Computed values

substitutional Pt on the Ti site at the C49-TiSi2(131)/Si(111) interface (1.3×10¹⁴ per cm²) was studied in r²SCAN (remark: another sort of site lies lower; an idealized interface; this method failed its lab check), where its energy difference ΔE for Si-site substitution in bulk-like Si, measured from the main interface site equals 1.55 eV, its relative energy E_rel on a lattice site in the 1st atomic plane of Si (main interface site taken as zero) equals -0.84 eV, its relative energy of the impurity substituting for Ti in the first C49-TiSi2 atomic layer, referenced to the main interface site equals 0.00 eV, its relative substitution energy, Si site, C49-TiSi2 bulk, vs. main interface site equals 0.60 eV and its relative substitution energy, Ti site, C49-TiSi2 bulk, vs. main interface site equals 2.33 eV.
Within r²SCAN, Te_Si substitutional impurity at the NiSi2(001)∥Si(001) interface (1.69×10¹⁴ per cm²) (remark: a lone dopant may differ; an idealized interface; this method failed its lab check) is found to have an energy difference ΔE for Si-site substitution in bulk-like Si, measured from the main interface site of 0.09 eV, an E(Si site, 7th Si atomic layer) − E(main interface site) of 0.06 eV, an energy change on moving the impurity from the main interface site to a substitutional site in the third atomic layer of Si of 0.03 eV, an energy for Si-site substitution in the second atomic layer of Si with respect to the main interfacial site of 0.02 eV, a relative energy E_rel on a lattice site in the 1st atomic plane of Si (main interface site taken as zero) of 0.19 eV and an energy of the dopant on an interfacial Si site with respect to the main interface site of 0.00 eV.
Sn substituting for Ge or Si at the Si0.5Ge0.5/Si(001) heterointerface (1.69×10¹⁴ per cm²) was studied in r²SCAN (remark: the alloy is an ordered stand-in), where its energy difference ΔE (Ge site in the bulk-like region of Si0.5Ge0.5 minus main interfacial site) equals 0.02 eV and its energy difference ΔE (Si site in the bulk-like region of Si0.5Ge0.5 minus main interfacial site) equals 0.01 eV.
nitrogen impurity on the Si site at the Si(001)/SiO2 interface, structural model including a dimer (1.69×10¹⁴ per cm²) was studied in r²SCAN (remark: another sort of site lies lower; energies inside the oxide are probably several eV too high; a lone dopant may differ; an idealized interface; this method failed its lab check), where its energy of the interstitial configuration at the interface, measured from the primary interface site equals -0.67 eV, its energy of the dopant on an interfacial O site with respect to the main interface site equals -0.65 eV, its energy difference ΔE (O site in the bulk-like region of SiO2 minus main interfacial site) equals 0.29 eV and its energy difference ΔE (Si site in the bulk-like region of SiO2 minus main interfacial site) equals 12.54 eV.
Within r²SCAN, Al_Si at the abrupt SiO2/Si(110) interface (1.59×10¹⁴ per cm²) (remark: energies inside the insulator are largely the cost of charging the slab; an idealized interface; this method failed its lab check) is found to have an energy difference ΔE for Si-site substitution in bulk-like Si, measured from the main interface site of 0.67 eV, an energy on the substitutional site in the fifth atomic layer of Si relative to the main interface site of 0.65 eV, an energy change on moving the impurity from the main interface site to a substitutional site in the third atomic layer of Si of 0.56 eV, a relative energy E_rel on a lattice site in the 1st atomic plane of Si (main interface site taken as zero) of 0.00 eV and an energy difference ΔE (Si site in the bulk-like region of SiO2 minus main interfacial site) of 1.47 eV.
B substituting for Al, Ga or In at the In0.5Al0.5As/In0.5Ga0.5As(001) interface (1.44×10¹⁴ per cm²) was studied in r²SCAN, where its relative energy E_rel at the aluminum site in the 1st atomic plane of In0.5Al0.5As (main interface site taken as zero) equals 0.05 eV, its energy difference ΔE (In site in the bulk-like region of In0.5Al0.5As minus main interfacial site) equals 0.19 eV and its energy difference ΔE (Al site in the bulk-like region of In0.5Al0.5As minus main interfacial site) equals 0.09 eV.
Cu as an interstitial at the interface of Si0.75Ge0.25 on Si(110) (1.19×10¹⁴ per cm²) was studied in HSE06 (remark: the alloy is an ordered stand-in), where its energy of the interstitial configuration in the interior of silicon, measured from the primary interface site equals 0.01 eV, its energy of the interstitial configuration at the interface, measured from the primary interface site equals 0.00 eV and its ΔE (interstitial in Si0.75Ge0.25 interior minus main interface site) equals 0.06 eV.
substitutional Bi on the Si site at the C49-TiSi2(010)/Si(001) interface (1.69×10¹⁴ per cm²) was studied in r²SCAN (remark: the contact is strongly strained; a lone dopant may differ; an idealized interface; this method failed its lab check), where its energy difference ΔE for Si-site substitution in bulk-like Si, measured from the main interface site equals 1.42 eV, its energy at the substitutional site in the sixth Si atomic layer relative to the main interface site equals 1.29 eV, its energy change on moving the impurity from the main interface site to a substitutional site in the third atomic layer of Si equals 0.88 eV, its energy for Si-site substitution in the second atomic layer of Si with respect to the main interfacial site equals 0.52 eV, its relative energy E_rel on a lattice site in the 1st atomic plane of Si (main interface site taken as zero) equals 0.36 eV and its relative energy of the impurity substituting for Si in the first C49-TiSi2 atomic layer, referenced to the main interface site equals 0.00 eV.
C-doped Er3Si5(0001)/Si(111) interface (C on Si site) (1.3×10¹⁴ per cm²) was studied in HSE06 (remark: another sort of site lies lower; an idealized interface; the same calculation in r2SCAN failed its lab check), where its energy difference ΔE for Si-site substitution in bulk-like Si, measured from the main interface site equals 0.07 eV, its energy change on moving the impurity from the main interface site to a substitutional site in the third atomic layer of Si equals 0.00 eV, its energy of the interstitial configuration at the interface, measured from the primary interface site equals -0.28 eV and its energy difference ΔE (Si site in the bulk-like region of Er3Si5 minus main interfacial site) equals 0.79 eV.